Calculated properties

Task: estimate the r²SCAN result for Zr2NbNi4Si4 in Imm2.
Answer: volume of the unit cell 303.5 Å³ and number of formula units Z 2

Task: estimate the r2SCAN+U result for rhombohedral MgF₂ in R3̄, rhombohedral.
Answer: unit-cell volume (hexagonal axes) 951.5 Å³ and number of atoms in the cell 54